With r2SCAN, we obtain for hexagonal WMoSe4 [P-6m2] a ⟨ε_∞⟩ of 12.30, an orientationally averaged static dielectric constant ε(0) of 12.6, an average polar phonon energy of 34 meV and a ⟨ħω_ph⟩ of 24 meV. Calculations on rhombohedral Bi2TeSe2 [R3m] with r2SCAN+rVV10 and r2SCAN yield a ⟨ε_∞⟩ of 18.01. With r2SCAN+rVV10 and r2SCAN, we obtain for Ba2InSbS5 [Cmc21] a ⟨ε_∞⟩ of 6.46. With r2SCAN, we obtain for Cu2ZnGeSe2S2 [Fmm2] a ⟨ε_∞⟩ of 9.71.